Computed values

Q: What does vdW-DF3-opt2 give for Nb2 Te1 in P4/nmm, #129?
A: The cell volume (6 atoms) is 128.2 Å³ and the volume per atom is 21.36 Å³.

Task: estimate the PBEsol result for sperrylite (platinum diarsenide).
Answer: cell volume 213.9 Å³, number of formula units Z 4 and volume per atom 17.82 Å³

Task: estimate the r2SCAN+rVV10 result for TcAs2 in Im-3m.
Answer: cell volume (42 atoms) 685.9 Å³

Q: What does PBEsol+D3 give for C1 O1 Se1 in R3m, #160 (remark: doubtful: it relaxed to a cell whose proportions differ from the given one's by over 8%)?
A: The cell volume (hexagonal axes) is 177.0 Å³ and the number of atoms in the cell is 9.

Task: estimate the r2SCAN+rVV10 result for cesium copper tribromide in C222₁, #20.
Answer: cell volume 1188 Å³ and number of formula units Z 8

Task: estimate the LDA result for Ag1 Ca1 Se4 Sr1 Y1 in P2/m, #10.
Answer: cell volume (8 atoms) 196.3 Å³

Q: What does PBE give for Hf1 N4 Ti3 in Cmmm, #65?
A: The cell volume is 326.8 Å³, the number of formula units Z is 4 and the volume per atom is 10.21 Å³.

Task: estimate the rev-vdW-DF2 result for Ga2 Ge2 Te5 in P3̄m1, #164.
Answer: cell volume (Z = 1) 244.5 Å³

Task: estimate the r2SCAN+SOC result for In1 Rh3 in P6₃/mmc, #194.
Answer: cell volume 120.8 Å³ and number of atoms in the cell 8

Task: estimate the r2SCAN+D3(BJ) result for germanium tetrafluoride in I4̄3m, #217 (remark: doubtful: two programs disagree under rev-vdW-DF2).
Answer: cell volume 145.4 Å³, number of formula units Z 2 and volume per atom 14.54 Å³

Q: What does r²SCAN give for L10 CuNi?
A: The cell volume (Z = 1) is 21.85 Å³ and the volume per atom is 10.93 Å³.

Q: What does r²SCAN give for Cr2 Ge1 in Pmmn, #59?
A: The cell volume (6 atoms) is 90.18 Å³ and the volume per atom is 15.03 Å³.

Q: What does revTPSS give for Ag1 Cu4 Sr1 in F4̄3m, #216?
A: The cell volume (24 atoms) is 372.1 Å³.

Task: estimate the SevenNet-l3i5 (machine-learned potential) result for ScPb2NbO6 in P4/mmm.
Answer: cell volume 139.3 Å³, number of atoms in the cell 10 and volume per atom 13.93 Å³

Q: What does r²SCAN give for S1 Se5 Zn6 in Cm, #8?
A: The cell volume (Z = 2) is 532.0 Å³.

Task: estimate the r2SCAN+U result for Na4MnO4 in Cmcm.
Answer: cell volume 489.6 Å³, number of atoms in the cell 36 and volume per atom 13.60 Å³

Task: estimate the r²SCAN result for O4 Pt1 Rh1 in P2/m, #10.
Answer: cell volume (Z = 1) 63.42 Å³

Q: What does PBE give for Cu3 Mn2 Nd1 Pb1 in Pnma, #62?
A: The cell volume is 491.7 Å³ and the number of formula units Z is 4.

Q: What does r²SCAN give for NbPdP8 in P-1?
A: The cell volume (10 atoms) is 173.8 Å³ and the volume per atom is 17.38 Å³.

Q: What does LDA give for rock-salt LaTe in Fm-3m?
A: The cell volume (Z = 4) is 254.9 Å³.

Q: What does PBEsol give for Ba4 Bi1 P1 S1 in I4mm, #107?
A: The cell volume (14 atoms) is 557.1 Å³.

Q: What does MACE-MPA-0 (machine-learned potential) give for Al5 Ga1 N3 P3 in P3m1, #156?
A: The cell volume is 182.0 Å³ and the number of atoms in the cell is 12.

Q: What does rVV10 give for ordered PtSe₀.₇₅S₁.₂₅ in Pm, #6?
A: The cell volume (12 atoms) is 250.6 Å³.

Q: What does PET-MAD-S 1.6 (machine-learned potential) give for Cu3Si in P4/mmm?
A: The cell volume is 46.66 Å³ and the number of atoms in the cell is 4.